Computed values

MoSi6Ti2 (C222) was studied in PBEsol, where its D(E) averaged from about 0.2 eV below to about 0.2 eV above EF equals 0.288 states/eV per atom.
Experiment gives Pt (Fm-3m) a plasma energy of 6.6 eV (300 K, infrared Drude fit). platinum (Fm-3m) was studied in r2SCAN, where its D(E) averaged from about 0.2 eV below to about 0.2 eV above EF equals 1.753 states/eV per atom, its average vF equals 4.301 10⁵ m/s, its isotropically averaged Drude plasma energy equals 8.857 eV and its mean ρ0 × λ over crystal directions equals 3.589 10⁻¹⁶ Ω m².
AlCNb2 (R3m) was studied in HSE12, where its D(E) averaged from about 0.2 eV below to about 0.2 eV above EF equals 0.300 states/eV per atom and its average vF equals 6.376 10⁵ m/s.
Within LDA, La2NiP2 (I4/mmm) (+3% biaxial strain in the (100) plane) is found to have a D(E) averaged from about 0.2 eV below to about 0.2 eV above EF of 0.283 states/eV per atom, an elastic strain energy of 17.17 meV per atom and an average in-plane stress (σxx + σyy)/2 (tensile > 0) of 3.781 GPa.
Within PBEsol, FeNi5 (Pmmm) is found to have a D(E) averaged from about 0.2 eV below to about 0.2 eV above EF of 1.149 states/eV per atom, a spin polarization ratio near the Fermi energy of -70.41 % and a highest spin moment of any atom of 2.637 Bohr magnetons.
Hf2ZnAl (Amm2) was studied in SOGGA, where its D(E) averaged from about 0.2 eV below to about 0.2 eV above EF equals 0.788 states/eV per atom, its average vF equals 3.803 10⁵ m/s and its ΔE (vs. Pmmm phase) equals -30.03 meV per atom.
Within HISS, ZrCo3B (Pm-3m) (remark: doubtful: the average over energy may be far from the value at the Fermi level itself, and can even change the other way) is found to have a D(E) averaged from about 0.2 eV below to about 0.2 eV above EF of 0.089 states/eV per atom.
Within MS1, Nb7Pt (I4/mmm) is found to have a D(E) averaged from about 0.2 eV below to about 0.2 eV above EF of 0.757 states/eV per atom.
AgAl2Ni (Fm-3m) was studied in PBEsol+SOC, where its D(E) averaged from about 0.2 eV below to about 0.2 eV above EF equals 0.230 states/eV per atom.
V2CuS4 (Imm2) was studied in HSEsol, where its D(E) averaged from about 0.2 eV below to about 0.2 eV above EF equals 0.453 states/eV per atom.
Co2Ni4Pd3 (C2/m) was studied in PBEsol, where its D(E) averaged from about 0.2 eV below to about 0.2 eV above EF equals 1.112 states/eV per atom, its spin polarization ratio near the Fermi energy equals -72.47 %, its G_Hill equals 89.14 GPa, its Hill-averaged Young's modulus equals 235.1 GPa, its highest spin moment of any atom equals 1.909 Bohr magnetons and its Poisson's ratio (Voigt–Reuss–Hill average) equals 0.319.
Within PBEsol, ordered LaAs0.8Sb0.2 (Immm) is found to have a D(E) averaged from about 0.2 eV below to about 0.2 eV above EF of 0.140 states/eV per atom.